Computed values

When HfTaB2 [Amm2] is calculated with r2SCAN, the intrinsic resistivity at 300 K is 13 μΩ cm. We ran r2SCAN on VSiAs [P4/nmm] and found that its intrinsic resistivity at 300 K is 28 μΩ cm. We ran PBEsol on BaCaSi4 [I-4m2] and found that its intrinsic resistivity at 300 K is 36 μΩ cm. We ran r2SCAN on Pt2InZn [Pmmm] and found that its intrinsic resistivity at 300 K is 6 μΩ cm. We ran r2SCAN on TiNbGe4 [F222] and found that its intrinsic resistivity at 300 K is 23 μΩ cm. We ran PBEsol on Mg2TiTaN4 [P2/m] and found that its intrinsic resistivity at 300 K is 41 μΩ cm. When Sc3Zr5N8 [R-3m] is calculated with r2SCAN, the intrinsic resistivity at 300 K is 16 μΩ cm. When Ti4CO [I4_1md] is calculated with r2SCAN, the intrinsic resistivity at 300 K is 37 μΩ cm.